- Ni3 Sb4 U3 (I-43d, #220): DFT-PBEsol volume of the unit cell 792.0 Å³, number of formula units Z 4, volume per atom 19.80 Å³